First-principles data

AM05 predicts that tetragonal Pt5Ni (P4/mmm) (remark: doubtful) has a net magnetic moment of 0.82 μB/formula unit.
r²SCAN gives rhombohedral Zn3ScN3 (R-3m) a magnetic moment of 0.00 μB per formula unit.
r²SCAN gives Ti2Ni3Cu3 (Pmm2) a net magnetic moment of 0.00 μB per formula unit.
r²SCAN predicts that triclinic LiPbP3O9 (P-1) has a net magnetic moment of 0.00 μB/formula unit.
GGA-PBEsol gives monoclinic HfW2VSi4 (Pm) (remark: another spin order may be lower) a magnetic moment of 0.59 μB/formula unit.
r²SCAN+rVV10 gives CsYI4 (C2/c) a net moment per formula unit of 0.00 μB.
r²SCAN predicts that perovskite SrVO3 has a magnetic moment of 1.0 μB per formula unit.
r²SCAN+rVV10 predicts that HfSi2N4 (R-3m) has a net magnetisation per formula unit of 0.00 μ_B.
r²SCAN predicts that orthorhombic LiScS2 (Cmmm) has a total spin moment per formula unit of 0.00 μB.
r²SCAN gives LiLuTl2 (I4/mmm) a total magnetic moment of 0.00 μB per formula unit.
r²SCAN+rVV10 predicts that Li2CdSiTe4 (I-42m) has a total magnetic moment per formula unit of 0.00 μB.
r²SCAN predicts that monoclinic Hf3V2S10 (C2/m) (remark: another spin order may be lower) has a magnetic moment of 2.03 μB per formula unit.
r²SCAN+rVV10 predicts that La2Ru (R-3m) has a net moment per formula unit of 0.00 μB.
GGA-PBE predicts that hexagonal NbMnC2 (P-6m2) has a total spin moment of 0.00 μB per formula unit.
HSE predicts that Ti5MoCu4 (P4/mmm) (remark: another spin order may be lower) has a magnetic moment of 4.37 μB/formula unit.
r²SCAN gives NiCr2S2O10 (P-1) (remark: another spin order may be lower) a net magnetic moment of 3.99 μB/formula unit.
r²SCAN+rVV10 predicts that PbUTaS6 (P-31c) has a magnetic moment per formula unit of 0.00 μB.
PBE+U gives monoclinic Rb3LiMnO4 (C2/c) (remark: another spin order may be lower) a total magnetic moment of 3.00 μB per formula unit.
r²SCAN predicts that tetragonal CaCu4N2 (P4_2/mnm) has a magnetic moment per formula unit of 0.00 μB.
r²SCAN predicts that CeTcB2 (Pnma) has a total magnetic moment per formula unit of 0.00 μB.
r²SCAN+rVV10 gives Na5BaHg2 (P4/mmm) a magnetic moment of 0.00 μB per formula unit.
GGA-PBEsol predicts that orthorhombic PuZnGa (Imma) (remark: another spin order may be lower) has a magnetic moment of 5.30 μB per formula unit.
r²SCAN+U predicts that orthorhombic CsO2 (Fmmm) has a magnetic moment of 0.00 μB/formula unit.
r²SCAN+rVV10 gives Ca3Ge2As4 (P21/c) a total spin moment per formula unit of 0.00 μB.
r²SCAN predicts that CdAl4P4Se (R3m) has a total spin moment of 0.00 μB per formula unit.
r²SCAN gives hexagonal BaAcAl4 (P6/mmm) a net moment per formula unit of 0.00 μB.
optB88-vdW+U gives CaCrF6 (R-3m) (remark: another spin order may be lower) a total magnetic moment of 2.0 μB per formula unit.
r²SCAN+rVV10 predicts that triclinic PmCdF5 (P-1) (remark: 4f moments left out) has a net moment of 0.00 μB/formula unit.
r²SCAN gives monoclinic V2TaCrC4 (C2/m) (remark: another spin order may be lower) a net magnetisation per formula unit of 1.27 μ_B.
r²SCANh gives cubic Ba2InSbO6 (Fm-3m) a magnetic moment per formula unit of 0.00 μB.
r²SCAN+U+rVV10 predicts that TaVO4 (I41md) has a magnetic moment of 2.00 μB per formula unit.
r²SCAN+U gives rhombohedral Na3Ni4F18 (R3) (remark: the magnetic order is undecided) a total magnetic moment of 3.0 μB/formula unit.